DFT results

Tl3WO3F3 [R3] | r²SCAN | unit cell volume (hexagonal axes, 30 atoms) 554.1 Å³
Cs2PbSnIBr5 [Pmmm] | MACE-MPA-0 (machine-learned potential) | cell volume (Z = 1) 439.5 Å³
Mg3Cd [P63/mmc] | r²SCAN | unit cell volume (8 atoms) 170.8 Å³
tetragonal Sn4ZnTe5 [I4] | GGA-PBEsol | unit cell volume (Z = 2) 589.6 Å³ | volume per atom 29.48 Å³
Pd8PtAl2 [C2/m] | r²SCAN | unit cell volume (22 atoms) 322.5 Å³
maleevite (BaSi2B2O8) | r²SCAN | cell volume V 607.4 Å³ | number of formula units Z 4
monoclinic FeNiRh2Pt [P2_1/m] | r²SCAN | cell volume V (10 atoms) 133.1 Å³ | volume per atom 13.31 Å³
orthorhombic Cd2HgSTe2 [Imm2] | r²SCAN | volume of the conventional unit cell (Z = 2) 383.0 Å³
orthorhombic Ca2CdAs2 [Cmc2_1] | HSE | volume of the conventional unit cell (20 atoms) 513.8 Å³ | volume per atom 25.69 Å³
tetragonal Sr2SnTiO6 [P4/mmm] | AM05+U | volume of the conventional unit cell (10 atoms) 128.1 Å³ | volume per atom 12.81 Å³
monoclinic Mg2ScCrO6 [C2/m] | r²SCAN | conventional cell volume (20 atoms) 206.4 Å³
Al2AsP [P-4m2] | revPBE+D3(BJ) | cell volume 84.35 Å³ | number of formula units Z 1 | volume per atom 21.09 Å³
hexagonal dimanganese nitride (Mn2N) [P6_3/mmc] | vdW-DF-C09 | cell volume (Z = 2) 51.42 Å³ | volume per atom 8.570 Å³
tetragonal MgPd5Al2 [I4/mmm] | PET-OMat-S (machine-learned potential) | volume of the conventional unit cell (16 atoms) 241.3 Å³ | volume per atom 15.08 Å³
monoclinic Ag2Ni3Mn3FePd(AsO4)2(PO4)4 [C2] | r²SCAN | cell volume V (Z = 2) 923.2 Å³
monoclinic CrSbS2 [C2/m] | GGA-PBEsol (remark: doubtful: it relaxed to a cell whose proportions differ from the given one's by over 8%) | unit cell volume 160.5 Å³ | number of atoms in the cell 8
tetragonal hafnium monosulfide (HfS) [I4_1md] | SevenNet-0 (machine-learned potential) | cell volume 139.3 Å³ | number of formula units Z 4
tetragonal Ba2SiP4 [I-42d] | LAK | cell volume V 749.6 Å³ | number of atoms in the cell 28
tetragonal CsBa2Ni2H11 [I4/mmm] | r²SCAN | unit cell volume 445.1 Å³ | number of formula units Z 2
monoclinic Bi6Se4S2Te3 [C2/m] | r²SCAN+D3(BJ) | volume of the unit cell (Z = 2) 908.2 Å³
NbGe [Fm-3m] | GGA-PBE | cell volume 146.9 Å³ | number of atoms in the cell 8 | volume per atom 18.36 Å³
SiGe7 [I-42m] | GGA-PBE | unit cell volume 375.4 Å³ | number of formula units Z 2
orthorhombic Co2ZrGe2 [Fmmm] | HSE | cell volume (Z = 4) 284.2 Å³
monoclinic MgInGaSnN4 [Pm] | PET-OMat-S (machine-learned potential) | unit cell volume 112.6 Å³ | number of atoms in the cell 8
CoAuSn4 [P4/mmm] | HSE | volume of the conventional unit cell 131.7 Å³ | number of formula units Z 1 | volume per atom 21.96 Å³
orthorhombic CoRhBO4 [Pnma] | PBE+U | cell volume V 271.9 Å³ | number of formula units Z 4
monoclinic Ca2Zr3O8 [C2/m] | r²SCAN | unit cell volume 372.1 Å³ | number of atoms in the cell 26
IrVO4 [P21] | r²SCAN | cell volume 121.9 Å³ | number of formula units Z 2
face-centered tetragonal indium | GGA-PBEsol | cell volume V 51.84 Å³ | number of atoms in the cell 2 | volume per atom 25.92 Å³
tetragonal Ba2Pd4In3Sn [P-4m2] | r²SCAN | cell volume 246.8 Å³ | number of formula units Z 1 | volume per atom 24.68 Å³
triclinic C52H46S4 [P-1] | LDA | volume of the conventional unit cell 981.6 Å³ | number of formula units Z 1
cubic MnCu4In [F-43m] | r²SCAN | cell volume V 330.4 Å³ | number of formula units Z 4